Simulation summary

Ba$_8$MgIn$_2$ [No. 71] was studied in r2SCAN, where its mean spins within spheres (Mg) equals 0.13 μB and its mean spins within spheres (In) equals 0.13 μB.
Within r2SCAN, Ti$_2$Co$_3$Ge [No. 194] is found to have a mean spins within spheres (Co) of 0.36 μB.